r²SCAN run on ω-titanium finished: ∂Pa/∂T at constant strain at 300 K = 2.7 MPa/K, thermal pressure coefficient along the b axis at 300 K = 2.7 MPa/K, c-axis thermal pressure coefficient at 300 K = 2.8 MPa/K
r²SCAN run on Cu2ScO4 (space group I4_1/a) finished: ∂Pa/∂T at constant strain at 300 K = 4.1 MPa/K, thermal pressure coefficient along the b axis at 300 K = 4.1 MPa/K, c-axis thermal pressure coefficient at 300 K = 4.6 MPa/K
r²SCAN run on tetragonal Mn3Ge finished: ∂Pa/∂T at constant strain at 300 K = 6.0 MPa/K, thermal pressure coefficient along the b axis at 300 K = 6.0 MPa/K, c-axis thermal pressure coefficient at 300 K = 6.1 MPa/K